Calculated properties

## Li1 P3 (P1)
DFT (r2SCAN) results
conventional cell volume (Z = 6): 500.9 Å³

## C2 F5 La4 (Immm)
DFT (r2SCAN) results
conventional cell volume: 409.4 Å³
number of formula units Z: 2